orthorhombic Ba$_{2}$Pb [Pnma, no. 62], element: Ba | r2SCAN, harmonic | lowest zone-centre optical mode frequency calculated with r2SCAN (negative if imaginary): 30 cm⁻¹ | highest q = 0 phonon frequency from the analytic part of the r2SCAN dynamical matrix: 99 cm⁻¹ | lowest cell-doubling phonon frequency (r2SCAN, negative if imaginary): 19 cm⁻¹ | largest-magnitude imaginary frequency in the r2SCAN phonon spectrum (shown as negative, 0 if none): 0 cm⁻¹ | ω$_{max}$ (r2SCAN): 102 cm⁻¹ | mean vibrational frequency from the r²SCAN functional: 63 cm⁻¹
monoclinic ordered ZnGe$_{0.5}$Si$_{0.5}$N$_{2}$ [Pc, no. 7], element: Ge | r2SCAN+rVV10, harmonic | lowest zone-centre optical mode frequency calculated with r2SCAN (negative if imaginary): 136 cm⁻¹ | highest q = 0 phonon frequency from the analytic part of the r2SCAN dynamical matrix: 886 cm⁻¹ | lowest cell-doubling phonon frequency (r2SCAN, negative if imaginary): 107 cm⁻¹ | largest-magnitude imaginary frequency in the r2SCAN phonon spectrum (shown as negative, 0 if none): 0 cm⁻¹ | ω$_{max}$ (r2SCAN): 948 cm⁻¹ | mean vibrational frequency from the r²SCAN functional: 461 cm⁻¹
tetragonal GeLaPt$_{2}$Si [P4/nmm, no. 129] | r2SCAN, harmonic | lowest zone-centre optical mode frequency calculated with r2SCAN (negative if imaginary): 40 cm⁻¹ | highest q = 0 phonon frequency from the analytic part of the r2SCAN dynamical matrix: 348 cm⁻¹ | lowest cell-doubling phonon frequency (r2SCAN, negative if imaginary): -40 cm⁻¹ | largest-magnitude imaginary frequency in the r2SCAN phonon spectrum (shown as negative, 0 if none): -40 cm⁻¹ | ω$_{max}$ (r2SCAN): 350 cm⁻¹
tetragonal In$_{2}$LiMg [I4/mmm, no. 139] | r2SCAN, harmonic | lowest zone-centre optical mode frequency calculated with r2SCAN (negative if imaginary): 86 cm⁻¹ | highest q = 0 phonon frequency from the analytic part of the r2SCAN dynamical matrix: 276 cm⁻¹ | lowest cell-doubling phonon frequency (r2SCAN, negative if imaginary): 58 cm⁻¹ | largest-magnitude imaginary frequency in the r2SCAN phonon spectrum (shown as negative, 0 if none): 0 cm⁻¹ | ω$_{max}$ (r2SCAN): 282 cm⁻¹ | mean vibrational frequency from the r²SCAN functional: 150 cm⁻¹
orthorhombic RhRuSb$_{2}$ [Pmc2$_{1}$, no. 26], element: Sb | r2SCAN, harmonic | lowest zone-centre optical mode frequency calculated with r2SCAN (negative if imaginary): 86 cm⁻¹ | highest q = 0 phonon frequency from the analytic part of the r2SCAN dynamical matrix: 252 cm⁻¹ | lowest cell-doubling phonon frequency (r2SCAN, negative if imaginary): 61 cm⁻¹ | largest-magnitude imaginary frequency in the r2SCAN phonon spectrum (shown as negative, 0 if none): 0 cm⁻¹ | ω$_{max}$ (r2SCAN): 254 cm⁻¹ | mean vibrational frequency from the r²SCAN functional: 156 cm⁻¹
MoTc2Ge [Fm-3m], at: X | r2SCAN, harmonic | lowest zone-centre optical mode frequency calculated with r2SCAN (negative if imaginary): 136 cm⁻¹ | highest q = 0 phonon frequency from the analytic part of the r2SCAN dynamical matrix: 250 cm⁻¹ | lowest cell-doubling phonon frequency (r2SCAN, negative if imaginary): 58 cm⁻¹ | largest-magnitude imaginary frequency in the r2SCAN phonon spectrum (shown as negative, 0 if none): 0 cm⁻¹ | ω$_{max}$ (r2SCAN): 274 cm⁻¹ | mean vibrational frequency from the r²SCAN functional: 169 cm⁻¹
RbPaS3 [Pm-3m], element: Rb | r2SCAN, harmonic | lowest zone-centre optical mode frequency calculated with r2SCAN (negative if imaginary): 60 cm⁻¹ | highest q = 0 phonon frequency from the analytic part of the r2SCAN dynamical matrix: 280 cm⁻¹ | lowest cell-doubling phonon frequency (r2SCAN, negative if imaginary): -14 cm⁻¹ | largest-magnitude imaginary frequency in the r2SCAN phonon spectrum (shown as negative, 0 if none): -14 cm⁻¹ | ω$_{max}$ (r2SCAN): 436 cm⁻¹ | frequency of the octahedral tilting phonon from r2SCAN (imaginary values given as negative): -14 cm⁻¹
cubic MgNY$_{3}$ [Pm$\bar{3}$m, no. 221], at: R | r2SCAN+rVV10, harmonic | lowest zone-centre optical mode frequency calculated with r2SCAN (negative if imaginary): 119 cm⁻¹ | highest q = 0 phonon frequency from the analytic part of the r2SCAN dynamical matrix: 336 cm⁻¹ | lowest cell-doubling phonon frequency (r2SCAN, negative if imaginary): -23 cm⁻¹ | largest-magnitude imaginary frequency in the r2SCAN phonon spectrum (shown as negative, 0 if none): -23 cm⁻¹ | ω$_{max}$ (r2SCAN): 416 cm⁻¹ | lowest phonon frequency at the R point (r2SCAN, imaginary modes reported as negative): -23 cm⁻¹